Compound; Symmetry; Functional; Remark; Result
InGaAsP; R3m; r2SCAN+SOC; The undoped crystal's own electrons and holes change the coefficient by 10 μV/K or more up to 10¹⁸ per cm³ at 600 K and up to 10¹⁹ at 900 K, and the second set's often at heavier doping and lower temperature too. Those values, of which some even have their sign reversed, hang on the gap, and on giving electrons and holes the same relaxation time. r2SCAN usually makes a gap too narrow. HSE06 gives these bands a gap of 0.61 eV; "intrinsic conductivity per unit relaxation time (σ/τ) at T = 300 K 0.0037 ×10¹⁸ per Ω m s; intrinsic conductivity per unit relaxation time (σ/τ) at T = 600 K 0.15 ×10¹⁸ per Ω m s; intrinsic conductivity per unit relaxation time (σ/τ) at T = 900 K 0.65 ×10¹⁸ per Ω m s"
TiSnO₄; Cm; DFT-r2SCAN; -; "vibrational free energy at 50 K 72 meV/atom; vibrational free energy at 100 K 71 meV/atom; vibrational free energy at 200 K 64 meV/atom; vibrational free energy at 298 K 50 meV/atom; vibrational free energy at 600 K -28 meV/atom; vibrational free energy at 1000 K -186 meV/atom"